DFT results

With DFT-PBEsol, we obtain for Ta2O5 in Cmmm, no. 65 a cell volume of 193.2 Å³ and a number of formula units Z of 2. Calculations on Lu10Mn13C18 in I-43m with DFT-r2SCAN yield a cell volume (Z = 2) of 992.2 Å³. Calculations on AgIn4As3 in P-3m1, no. 164 with r2SCAN+rVV10 yield a cell volume of 211.3 Å³ and a number of atoms in the cell of 8. With DFT-r2SCAN, we obtain for ordered CdSiAs0.5P1.5 in C2, no. 5 a cell volume of 350.1 Å³ and a number of atoms in the cell of 16. Calculations on Sr3Ga2Sn2 in Immm, no. 71 with DFT-r2SCAN yield a cell volume (14 atoms) of 433.4 Å³. With SOGGA, we obtain for Y3FeIn5 in P-62m, no. 189 (remark: not the ground state) a cell volume (Z = 1) of 204.9 Å³. Calculations on CaMg2La in Fm-3m, no. 225 with BLYP yield a cell volume (Z = 4) of 514.1 Å³ and a volume per atom of 32.13 Å³. With DFT-PBEsol, we obtain for Ti2MnPt2CoAl2 in C2, no. 5 (remark: not the ground state) a cell volume of 648.1 Å³ and a number of formula units Z of 6. Calculations on Nb3N2 in R-3c, no. 167 with MACE-MPA-0 (machine-learned potential) yield a cell volume (hexagonal axes) of 379.2 Å³, a number of atoms in the cell of 30 and a volume per atom of 12.64 Å³. Calculations on Mn6NiAl in Pm-3, no. 200 with r2SCAN+rVV10 yield a cell volume of 113.9 Å³ and a number of atoms in the cell of 8. Calculations on La6MgZn in I4/mmm with DFT-r2SCAN yield a cell volume of 540.3 Å³, a number of formula units Z of 2 and a volume per atom of 33.77 Å³. Calculations on Ca2AsI in P3m1, no. 156 with PET-MAD-S 1.6 (machine-learned potential) yield a cell volume of 137.7 Å³ and a number of atoms in the cell of 4. With PBE+U, we obtain for Ba5Ni2VO10 in I4/mmm a cell volume of 578.9 Å³, a number of formula units Z of 2 and a volume per atom of 16.08 Å³. Calculations on BaBi2Ta2O9 in I4/mmm, no. 139 with DFT-r2SCAN yield a cell volume of 383.9 Å³ and a number of atoms in the cell of 28. Calculations on TiFe2ZnC2 in P63/mmc with DFT-r2SCAN yield a cell volume of 125.5 Å³ and a number of formula units Z of 2. Calculations on SnMn3O7 in P21/m, no. 11 with PBE+U yield a cell volume (Z = 2) of 249.9 Å³. Calculations on Na4GaCl5 in C2/m with DFT-r2SCAN yield a cell volume (Z = 2) of 464.8 Å³. With MACE-MPA-0 (machine-learned potential), we obtain for Ba3SrAu2O in C2/m a cell volume (14 atoms) of 466.4 Å³ and a volume per atom of 33.31 Å³. Calculations on TaSiAs in P4/nmm, no. 129 with DFT-PBEsol yield a cell volume (Z = 2) of 95.05 Å³. Calculations on SiGa in Pm-3m, no. 221 with DFT (LDA) yield a cell volume (2 atoms) of 31.74 Å³. With PBE+U, we obtain for EuSr3Ti4O12 in P4/mmm, no. 123 a cell volume (Z = 1) of 245.2 Å³ and a volume per atom of 12.26 Å³. With BEEF-vdW, we obtain for HfTiCN in Pmn21, no. 31 a cell volume of 93.32 Å³ and a number of atoms in the cell of 8. With PBE+D3(BJ), we obtain for ZrSn3Se3S5 in P1, no. 1 a cell volume of 282.5 Å³, a number of formula units Z of 1 and a volume per atom of 23.54 Å³. Calculations on ordered Hf0.5Zr0.5O2 in Pc, no. 7 with DFT-HSE06 yield a cell volume of 139.6 Å³ and a number of atoms in the cell of 12. With r2SCAN+rVV10+SOC, we obtain for OsO4 in I-42m, no. 121 a cell volume of 150.2 Å³ and a number of formula units Z of 2. With rVV10, we obtain for ordered TlOCl0.5Br0.5 in Pmm2, no. 25 a cell volume (6 atoms) of 136.2 Å³. Calculations on Cd2AgSn2 in I41/amd, no. 141 with DFT-PBE yield a cell volume (Z = 4) of 513.5 Å³. With DFT-r2SCAN, we obtain for K2Mg3AgSb3 in P-6 a cell volume (Z = 4) of 1012 Å³. With DFT-PBEsol, we obtain for SrIn4 in I4/mmm, no. 139 a cell volume (Z = 2) of 284.9 Å³. With DFT-PBEsol, we obtain for Tl16AlGa in C2/m, no. 12 a cell volume of 990.1 Å³, a number of formula units Z of 2 and a volume per atom of 27.50 Å³. Calculations on Ca2AuBi in P21/m, no. 11 with DFT-PBE yield a cell volume of 232.4 Å³ and a number of atoms in the cell of 8. Calculations on Pd6Se in P4/mmm with DFT-r2SCAN yield a cell volume of 111.4 Å³ and a number of formula units Z of 1.